Simulation summary

Calculations on CaRhIrSn2 (space group P4/nmm) with r2SCAN yield a worst-axis ρ0λ of 53.2 ×10⁻¹⁶ Ω m².
With r2SCAN, we obtain for EuNiSi2 (space group Cmcm, No. 63) an elastic modulus c44 of 84.7 GPa, an elastic modulus c55 of 57.0 GPa and an elastic modulus c66 of 77.1 GPa.